[r2SCAN+rVV10 shifted to the HSE06 gap] C₈H₁₀CuN₈O₆ (P1̄, no. 2): refractive index at 589 nm for light polarized at 50° to a = 1.65, n(589 nm) at 22° from c = 1.79, principal refractive index at 589 nm (30° from b) = 1.92
[r2SCAN shifted to the HSE06 gap] Cu₃Mg₂SbO₆ (R3̄c, no. 167): ordinary-ray index of refraction at a wavelength of 589 nm = 2.27, n (E ∥ c, λ = 589 nm) = 2.02
[r2SCAN shifted to the HSE06 gap] Ac(OH)₂Cl (P2₁/m, no. 11): refractive index at 589 nm normal to the bc plane = 1.78, refractive index for 589 nm light polarised parallel to the b-axis = 1.79, n (E ∥ c, λ = 589 nm) = 1.80
[r2SCAN shifted to the HSE06 gap] CaMoN3 (C2/m): index of refraction at 589 nm approximately perpendicular to the bc-plane = 2.55, refractive index for 589 nm light polarised parallel to the b-axis = 3.10, n(589 nm) at 4° from c = 3.21
[r2SCAN+rVV10 shifted to the HSE06 gap] C₈H₅BrCl₃N₃ (P2₁/m, no. 11): refractive index for 589 nm light polarised parallel to the b-axis = 1.66, refractive index at 589 nm for light polarized at 37° to a = 1.95, n(589 nm) at 39° from c = 2.09
[r2SCAN shifted to the HSE06 gap] Li₂Sc₂ZrSe₆ (C2/m, no. 12): refractive index at 589 nm normal to the ab plane = 2.80, refractive index along the a axis at 589 nm = 3.33, refractive index for 589 nm light polarised parallel to the b-axis = 3.36
[r2SCAN+rVV10 shifted to the HSE06 gap] AgHg₂PaBr₆ (P3̄m1, no. 164): ordinary-ray index of refraction at a wavelength of 589 nm = 2.36, n (E ∥ c, λ = 589 nm) = 2.43
[r2SCAN+rVV10 shifted to the HSE06 gap] GaSiS₃ (P3̄1m, no. 162): ordinary-ray index of refraction at a wavelength of 589 nm = 3.02, n (E ∥ c, λ = 589 nm) = 2.56
[r2SCAN+U+rVV10 shifted to the HSE06 gap] Mn₃In₄Cl₁₀ (I4/mmm, no. 139): ordinary-ray index of refraction at a wavelength of 589 nm = 2.12, n (E ∥ c, λ = 589 nm) = 2.14
[r2SCAN+U+rVV10 shifted to the HSE06 gap] TlCd₂MnBr₈ (P1̄, no. 2): n(589 nm) at 48° from c = 1.28, principal refractive index at 589 nm (35° from b) = 1.64, n(589 nm) at 44° from c = 1.97
[r2SCAN+rVV10 shifted to the HSE06 gap] C₅H₈N₁₂O₅ (P1̄, no. 2): n(589 nm) at 45° from c = 1.48, principal refractive index at 589 nm (36° from b) = 2.02, refractive index at 589 nm for light polarized at 27° to a = 2.09
[r2SCAN+rVV10 shifted to the HSE06 gap] Na₃NdAc₂Te₆ (C2/m, no. 12): n(589 nm) at 36° from c = 2.70, refractive index at 589 nm for light polarized at 47° to a = 2.88, refractive index for 589 nm light polarised parallel to the b-axis = 2.89
[r2SCAN+rVV10 shifted to the HSE06 gap] RbNa₂YCl₆ (R3, no. 146): ordinary-ray index of refraction at a wavelength of 589 nm = 1.64, n (E ∥ c, λ = 589 nm) = 1.65
[r2SCAN+U shifted to the HSE06 gap] Mn6O7F5 (Cm): n(589 nm) at 27° from c = 1.96, refractive index at 589 nm for light polarized at 55° to a = 2.26, refractive index at 589 nm nearly normal to the ac plane = 2.37
[r2SCAN+rVV10 shifted to the HSE06 gap] Rb₃Ba₂US₆ (C2/m, no. 12): refractive index at 589 nm normal to the ab plane = 2.07, refractive index for 589 nm light polarised parallel to the b-axis = 2.14, refractive index along the a axis at 589 nm = 2.15
[r2SCAN+rVV10 shifted to the HSE06 gap] Ho₄RuBr₅ (P4₂/nnm, no. 134): ordinary-ray index of refraction at a wavelength of 589 nm = 2.70, n (E ∥ c, λ = 589 nm) = 2.62